Calculations on Mo$_{3}$V$_{3}$Ge$_{2}$ (R32, No. 155) with r²SCAN yield a unit cell volume (hexagonal axes) of 337.9 Å³ and a number of formula units Z of 3. Calculations on CaAgSb (F-43m) with r2SCAN+D3(BJ) yield a unit cell volume of 307.1 Å³, a number of atoms in the cell of 12 and a volume per atom of 25.59 Å³.